Simulation summary

Within r2SCAN, In17RuNbMo2O36 [P1] is found to have a cell volume V (Z = 1) of 700.5 Å³.
rubidium aluminate [Cmce, No. 64] was studied in r2SCAN, where its volume of the conventional unit cell equals 533.4 Å³ and its number of atoms in the cell equals 32.
ZrFe2Ge2 [I4/mmm, No. 139] was studied in r2SCAN, where its conventional cell volume (Z = 2) equals 153.9 Å³ and its volume per atom equals 15.39 Å³.
Zr2PdSb3 [P-4m2, No. 115] was studied in PET-OMat-S (machine-learned potential), where its cell volume V equals 136.0 Å³, its number of atoms in the cell equals 6 and its volume per atom equals 22.66 Å³.